Calculated properties

ScO2 (scandium dioxide) (C2/m, no. 12), T = 600 K
functional: r²SCAN
ω at 50% κ_ph accumulation: 152 1/cm
ω at 90% κ_ph accumulation: 331 1/cm